Simulation summary

* SrCaBi in #129: r²SCAN+rVV10 absorptive part of the interband relative permittivity at 3 eV 16, absorptive part of the interband relative permittivity at 5 eV 4.8